Computed values

formula & space group & method & remark & result \\
\hline
CuRhF6 & R-3 & BEEF-vdW & - & total spin moment per formula unit 2.0 μB \\
FeOsTe4 & P2/m & r2SCAN meta-GGA & - & magnetic moment 0.00 μB/formula unit \\
KIn6As5Te2 & P-4m2 & r2SCAN meta-GGA & - & total spin moment per formula unit 0.00 μB \\
Ag2MnSiSe4 & I-4 & PBEsol+SOC & - & net magnetic moment 0.00 μB/formula unit \\
LiPaNSe & R-3m & r2SCAN meta-GGA & - & net moment 0.00 μB/formula unit \\
MgMo9Zn7Al18Ge & P1 & r2SCAN meta-GGA & - & magnetic moment per formula unit 0.00 μB \\
MnNiAlSn & F-43m & PW91 & another spin order may be lower & magnetic moment 3.70 μB per formula unit \\
Sr12Ca4BiAs3Te10 & R-3m & r2SCAN+rVV10 & - & total magnetic moment per formula unit 0.00 μB \\
CsBa3Sc12Ge4N9 & P4/nmm & r2SCAN meta-GGA & the magnetic order is undecided & total magnetic moment 0.50 μB per formula unit \\
KYS2 & R3m & HSE06 hybrid DFT & - & net magnetic moment 0.00 μB/formula unit \\
Y2MnAl3 & R-3m & r2SCAN meta-GGA & - & total magnetic moment per formula unit 3.55 μB \\
Ti3Nb2Mn5 & I4/m & r2SCAN meta-GGA & - & net moment 2.03 μB/formula unit \\